Calculated properties

| crystal | symmetry | method | result |
|---|---|---|---|
| Mg3IrAg2In3 intermetallic | P-62m | r2SCAN | mean Bader basin volume (Mg) 6.3 Å³; mean Bader basin volume (Ir) 32.1 Å³; mean Bader basin volume (Ag) 24.8 Å³; mean Bader basin volume (In) 24.5 Å³ |
| Y3InO | Ama2 | r2SCAN+rVV10 | mean Bader basin volume (Y) 20.7 Å³; mean Bader basin volume (In) 49.5 Å³; mean Bader basin volume (O) 13.4 Å³ |
| zirconium phosphide Zr3P | Pnma | r2SCAN | mean Bader basin volume (Zr) 19.0 Å³; mean Bader basin volume (P) 22.8 Å³ |
| lanthanum cobalt phosphide LaCoP2 | P4/nmm | r2SCAN | mean Bader basin volume (La) 20.9 Å³; mean Bader basin volume (Co) 11.3 Å³; mean Bader basin volume (P) 20.2 Å³ |
| strontium lanthanum titanium oxide Sr4LaTi5O15 | C2/m | r2SCAN+U | mean Bader basin volume (Sr) 15.7 Å³; mean Bader basin volume (La) 17.6 Å³; mean Bader basin volume (Ti) 6.7 Å³; mean Bader basin volume (O) 12.5 Å³ |
| Na2CaTiO4 | I-42m | r2SCAN | mean Bader basin volume (Na) 9.1 Å³; mean Bader basin volume (Ca) 14.3 Å³; mean Bader basin volume (Ti) 8.7 Å³; mean Bader basin volume (O) 20.3 Å³ |
| HoCu4Al8 | I4/mmm | r2SCAN | mean Bader basin volume (Ho) 16.6 Å³; mean Bader basin volume (Cu) 18.4 Å³; mean Bader basin volume (Al) 12.9 Å³ |
| KMgFe2Cl8 | C2/m | r2SCAN+U+rVV10 | mean Bader basin volume (K) 22.3 Å³; mean Bader basin volume (Mg) 5.5 Å³; mean Bader basin volume (Fe) 12.2 Å³; mean Bader basin volume (Cl) 31.6 Å³ |